First-principles data

r²SCAN+rVV10 gives Mn3SiSe5 (space group Pmn21) a maximum local magnetic moment of 4.38 Bohr magnetons, a magnetisation μ_0M of 0.00 T and a lowest energy among non-FM spin configurations, referenced to FM of -104 meV per magnetic atom.
r²SCAN+rVV10 gives the zirconium antimonide Zr5Sb3 (space group P63/mcm) (remark: the magnetic order is undecided) a maximum local magnetic moment of 0.22 Bohr magnetons, a magnetisation μ_0M of 0.09 T, a magnitude of the spin polarisation P at the Fermi energy of 22 % and a lowest energy among non-FM spin configurations, referenced to FM of 2 meV per magnetic atom.
r²SCAN+U gives the yttrium copper chromium oxide YCu3Cr4O12 (space group Im-3) a maximum local magnetic moment of 1.93 Bohr magnetons, a magnetisation μ_0M of 0.37 T, a magnitude of the spin polarisation P at the Fermi energy of 100 % and a lowest energy among non-FM spin configurations, referenced to FM of -84 meV per magnetic atom.
r2SCAN predicts that Cr4C3N (space group P-6m2) (remark: the magnetic order is undecided) has a maximum local magnetic moment of 0.07 Bohr magnetons, a magnetisation μ_0M of 0.00 T, a magnitude of the spin polarisation P at the Fermi energy of 0.00 % and a lowest energy among non-FM spin configurations, referenced to FM of -0.8 meV per magnetic atom.
r2SCAN predicts that the neptunium silicide Np3Si5 (space group P-62m) has a maximum local magnetic moment of 3.52 Bohr magnetons, a magnetisation μ_0M of 0.00 T, a magnitude of the spin polarisation P at the Fermi energy of 0.00 % and a lowest energy among non-FM spin configurations, referenced to FM of -32 meV per magnetic atom.
r²SCAN+U gives RuY2LuGdBr5 (space group P1) (remark: the magnetic order is undecided) a maximum local magnetic moment of 7.04 Bohr magnetons, a magnetisation μ_0M of 0.14 T and a lowest energy among non-FM spin configurations, referenced to FM of -5 meV per magnetic atom.
r²SCAN+U predicts that KMnO(PO4) (space group Pna21) (remark: the magnetic order is undecided) has a maximum local magnetic moment of 2.55 Bohr magnetons, a magnetisation μ_0M of 0.00 T and a lowest energy among non-FM spin configurations, referenced to FM of 0.0 meV per magnetic atom.
r²SCAN+U gives the nickel iron oxide NiFe2O4 (space group Ima2) a maximum local magnetic moment of 3.99 Bohr magnetons, a magnetisation μ_0M of 0.32 T and a lowest energy among non-FM spin configurations, referenced to FM of -182.9 meV per magnetic atom. When NiFe2O4 (Fd-3m) is measured, the ordered moment is 4.73 μB (for Fe, octahedral site, neutron diffraction). When NiFe2O4 (spinel, Fd-3m) is measured, the saturation magnetisation is 0.339 T (290 K).